First-principles data

Formula  Space group  System  expt.  Functional  Remark  Heat of formation [eV per atom]
monoclinic Al3AsSe2S  Cm, No. 8  -  -  r²SCAN+rVV10  -  -0.93
orthorhombic Li3Zr3PdPt2Ga3  Imm2, No. 44  -  -  BLYP  -  -0.76
trigonal Ca2PtGa6  P-3m1, No. 164  -  -  r2SCAN  -  -0.57
monoclinic Rb2ThAg2Se4  C2/m, No. 12  -  -  MS0  doubtful: it includes the strain energy of another functional's geometry  -1.18
cubic K6Ni3Si46  Pm-3, No. 200  non-spin-polarized  -  HSE06  -  0.00
euclase (BeAlSiO4(OH))  -  -  formation enthalpy -2533 kJ/mol (euclase, 298 K)  LAK  -  -2.77
monoclinic NaBaNbSe4  P21/m, No. 11  -  -  r²SCAN+rVV10  -  -1.42
Pd12Bi3Te  P4/mmm  -  -  r2SCAN  -  -0.20
tetragonal Pd2HgCu3  P4/mmm, No. 123  -  -  PBEsol  -  -0.06
rock salt BaS  Fm-3m, No. 225  -  formation enthalpy -442 kJ/mol (cubic)  r²SCAN+D3  -  -2.46
orthorhombic Pd3Au3Al  Cmmm, No. 65  -  -  r2SCAN  -  -0.32
tetragonal Ag2MgSiTe4  I-42m, No. 121  -  -  r²SCAN+rVV10  -  -0.29
orthorhombic Ag2HgGeS2Se2  Fmm2, No. 42  -  -  HSE06  -  -0.30
hexagonal Sc2AuC  P63/mmc, No. 194  -  -  r2SCAN  -  -0.71
orthorhombic CsSmCdSe3  Cmcm, No. 63  -  -  SCAN  -  -1.56
trigonal EuMn2P2  P-3m1, No. 164  -  -  r2SCAN  -  -1.02